compound	method	conventional cell volume (2 atoms) [Å³]
B2 TlBr	HSE06+D3	60.64